compound, symmetry, case, method, remark, result
tetragonal Ir3RhSr2Ge4, "P-4m2, #115", -, r²SCAN, -, shear modulus 45.3 GPa; Young's modulus 122 GPa; Poisson ratio 0.35; density 10.1 g/cm³; hydrostatic bulk modulus 132 GPa; universal anisotropy index 0.21
NH4At2, P42/nmc, -, r2SCAN+rVV10, -, formation energy -0.35 eV per atom
trigonal HgZn5Se4Te2, "P31m, #157", -, HSE, doubtful: it includes the strain energy of another functional's geometry, energy of mixing from Hg3Se2Te and Zn3Se2Te in the P31m structure 4.859 meV/atom
monoclinic PbLi2GeTeS2Se, "Cm, #8", -, GGA-PBEsol, -, mean electron effective mass 0.31 electron masses
monoclinic In2Se2S, "C2/m, #12", "S self-interstitial, growth conditions giving the lowest defect formation energy", r2SCAN+rVV10 with HSE06 band edges, "further charges may be stable; The perfect crystal gains by a distortion that a defect or a carrier set off in another calculation, so it is probably unstable at 0 K, and these numbers are for the undistorted form", formation energy with Fermi level in mid gap 0.22 eV
monoclinic Ag4Gd4Rb2S9, "C2/m, #12", -, r²SCAN, -, energy above hull 10 meV/atom; cohesive energy 4.49 eV/atom; density 5.45 g/cm³
film of NbSi2 on SiGe(110), -, -, r²SCAN, -, interface energy 1.43 J/m²
BeSO4, I-4, -, r2SCANh, -, calculated least direct gap 9.11 eV